DFT results

We ran DFT (PBE) on LiCdC₁₂ (P6/mmm) (remark: doubtful: it relaxed to a cell whose proportions differ from the given one's by over 8%) and found that its unit cell volume is 190.5 Å³ and its number of formula units Z is 1. We ran r2SCAN meta-GGA on TiV3Ru8SnGe3 (Pm-3m) and found that its volume of the unit cell is 221.8 Å³ and its number of formula units Z is 1.